r2SCAN+rVV10 gives ordered Cd0.875Zn0.125Te in F-43m an energy above hull of 7 meV/atom, a cohesive energy of 2.45 eV/atom, a density of 5.76 g/cm³ and a formation energy with spin-orbit coupling of -0.504 eV/atom. r2SCAN+rVV10 gives C5H6ClN3O2 in P-1 an energy above hull of 444 meV/atom, a cohesive energy of 4.49 eV/atom and a density of 1.74 g/cm³. r2SCAN+rVV10 gives Rb2Ho2PaSe6 in C2/m (remark: 4f levels left out) an energy above hull of 2 meV/atom, a density of 5.58 g/cm³, a net moment without 4f moments of 1 μB per formula unit and a formation energy with spin-orbit coupling of -1.912 eV/atom. r2SCAN+rVV10 gives Tl3ErSc2Se6 in C2/m (remark: 4f levels left out) an energy above hull of 4 meV/atom, a density of 7.05 g/cm³ and a formation energy with spin-orbit coupling of -1.470 eV/atom. r2SCAN+U predicts that PbCrSbO6 in P-31c has an energy above hull of 79 meV/atom, a density of 7.47 g/cm³ and a formation energy with spin-orbit coupling of -1.631 eV/atom. r2SCAN+rVV10 predicts that Ba2ZrS4 in Pnma has an energy above hull of 103 meV/atom, a cohesive energy of 5.39 eV/atom and a density of 3.97 g/cm³. r2SCAN+rVV10 predicts that MgZn2Br6·6H2O in Immm has an energy above hull of 0.0 meV/atom, a cohesive energy of 3.37 eV/atom and a density of 3.02 g/cm³. r2SCAN+rVV10 gives NbSeS in P6_3mc an energy above hull of 10 meV/atom, a cohesive energy of 5.30 eV/atom and a density of 5.41 g/cm³. r2SCAN+rVV10 gives C14H14Cu2I2N4 in C2/c an energy above hull of 226 meV/atom, a cohesive energy of 4.77 eV/atom, a density of 2.47 g/cm³ and a formation energy with spin-orbit coupling of -0.020 eV/atom. r²SCAN gives Ba2B2O5 in P2_1/c an energy above hull of 11 meV/atom, a cohesive energy of 6.37 eV/atom and a density of 4.31 g/cm³. r2SCAN+rVV10 predicts that C3H10Cl5Hg2N in P-1 has an energy above hull of 62 meV/atom, a cohesive energy of 3.30 eV/atom, a density of 3.48 g/cm³ and a formation energy with spin-orbit coupling of -0.472 eV/atom. r2SCAN+rVV10 predicts that Sb2O3 in C2/m has an energy above hull of 65 meV/atom, a cohesive energy of 4.21 eV/atom, a density of 5.42 g/cm³ and a formation energy with spin-orbit coupling of -1.370 eV/atom. Experiment gives Sb2O3 (phase not stated) a cohesive energy of 4.14 eV per atom (heats of formation) and a density of 5.7 g/cm³ (powder, relative density of pigment). Experiment gives Sb4O6 (phase not stated) a formation enthalpy of -1441 kJ/mol (298.15 K). r²SCAN predicts that LaCuZr2N4 in Cmcm has an energy above hull of 0.0 meV/atom, a cohesive energy of 6.28 eV/atom and a density of 7.09 g/cm³. r2SCAN+U+rVV10 predicts that CeCo2Br8 in C2/c has an energy above hull of 104 meV/atom and a density of 4.32 g/cm³. r2SCAN+rVV10 gives Rb3ThPu2Te6 in C2/m an energy above hull of 0.0 meV/atom, a cohesive energy of 4.08 eV/atom, a density of 6.17 g/cm³ and a formation energy with spin-orbit coupling of -1.437 eV/atom. r2SCAN+rVV10 predicts that AgNpSbS4 in Imma has an energy above hull of 44 meV/atom, a cohesive energy of 4.21 eV/atom, a density of 5.64 g/cm³ and a formation energy with spin-orbit coupling of -0.871 eV/atom.